Zn<sub>2</sub>Hg<sub>4</sub>Se<sub>5</sub>Te (P3m1, no. 156) by DFT (PBEsol) -> volume of the conventional unit cell (12 atoms) 332.2 Å³
PtLi<sub>3</sub>Ge<sub>2</sub> (I4<sub>1</sub>/amd, no. 141) by DFT (PBEsol) -> volume of the conventional unit cell (Z = 4) 333.8 Å³
GaAl<sub>3</sub>Ta<sub>4</sub>B<sub>4</sub> (Cm, no. 8) by r2SCAN meta-GGA -> volume of the conventional unit cell 298.6 Å³, number of atoms in the cell 24
palladium silicide (Pd<sub>2</sub>Si) (P6<sub>3</sub>/mmc, no. 194) by AM05 -> volume of the conventional unit cell 82.50 Å³, number of formula units Z 2
LiRbS (P4/nmm, no. 129) by DFT-LDA -> volume of the conventional unit cell 129.5 Å³, number of formula units Z 2
NaPt2Se3 (R-3m) by r2SCAN meta-GGA -> volume of the conventional unit cell (hexagonal axes, 36 atoms) 833.1 Å³, volume per atom 23.14 Å³
Al<sub>2</sub>In<sub>6</sub>N<sub>4</sub>As<sub>3</sub>P (Cm, no. 8) by DFT (PBEsol) -> volume of the conventional unit cell 695.5 Å³, number of atoms in the cell 32, volume per atom 21.73 Å³
VZn<sub>2</sub>O<sub>4</sub> (Fd-3m, no. 227) by r2SCAN+D3(BJ)-ATM -> volume of the conventional unit cell 585.0 Å³, number of atoms in the cell 56
CaSnO3 (R-3) by r2SCAN meta-GGA -> volume of the conventional unit cell (hexagonal axes, Z = 6) 401.1 Å³, volume per atom 13.37 Å³
silicon phosphide (SiP) (R-3m, no. 166) by r2SCAN+D3(BJ) -> volume of the conventional unit cell (hexagonal axes, Z = 6) 242.1 Å³
AsSb (P4/mmm, no. 123) by DFT (PBE) -> volume of the conventional unit cell (2 atoms) 51.02 Å³
gallium selenide (GaSe) (Pnnm, no. 58) by HSE06+D3 -> volume of the conventional unit cell 173.8 Å³, number of atoms in the cell 8
SnSi3Ge2N8 (Pm) by DFT (PBEsol) -> volume of the conventional unit cell 167.0 Å³, number of formula units Z 1
aluminum (Al) by DFT (PBE) -> volume of the conventional unit cell 66.09 Å³, number of atoms in the cell 4
TaCoSi (F-43m) by AM05 -> volume of the conventional unit cell 172.6 Å³, number of atoms in the cell 12
SnCdO<sub>2</sub> (P4mm, no. 99) by SevenNet-0+D3(BJ) (machine-learned potential) -> volume of the conventional unit cell 62.24 Å³, number of formula units Z 1
Ti3NbPt12 (P4/mmm) by r2SCAN meta-GGA -> volume of the conventional unit cell (16 atoms) 243.7 Å³
ordered HgS<sub>0.5</sub>Se<sub>0.5</sub> (R3m, no. 160) by Stillinger-Weber (force field) -> volume of the conventional unit cell (hexagonal axes, 12 atoms) 318.8 Å³
ScYLa<sub>2</sub>O<sub>8</sub> (Cm, no. 8) by HSE06 hybrid DFT -> volume of the conventional unit cell (24 atoms) 324.6 Å³
ZnSiN2 (R-3m) by optB88-vdW -> volume of the conventional unit cell (hexagonal axes) 106.9 Å³, number of atoms in the cell 12
O1-lithium titanium disulfide by r2SCAN meta-GGA -> volume of the conventional unit cell (4 atoms) 63.49 Å³
AlMg<sub>4</sub> (Immm, no. 71) by optPBE-vdW -> volume of the conventional unit cell 215.5 Å³, number of formula units Z 2
AuNbB (P-62m, no. 189) by r2SCAN meta-GGA -> volume of the conventional unit cell (Z = 3) 121.5 Å³
scheelite-type PbWO4 (I41/a) by PET-OMAD-S (machine-learned potential) -> volume of the conventional unit cell 356.3 Å³, number of atoms in the cell 24, volume per atom 14.85 Å³